Simulation summary

Calculations on rock-salt MgSe in Fm-3m with DFT-PBE yield a cell volume V (Z = 4) of 167.1 Å³.

Calculations on Nb2Mn3Co in R-3m with DFT-PBEsol yield a cell volume V (hexagonal axes) of 225.8 Å³, a number of atoms in the cell of 18 and a volume per atom of 12.55 Å³.